MnIrCoAl in P4/nmm by SevenNet-0 (machine-learned potential) -> energy relative to the ordered F-43m structure 62.05 meV/atom
AuSnSb in No. 215 by DFT-HSE06 (remark: doubtful: it includes the strain energy of another functional's geometry) -> energy relative to the ordered F-43m structure 19.82 meV/atom